LaYO₃ (space group P3m1, No. 156); HSE; calculated least direct gap: 5.98 eV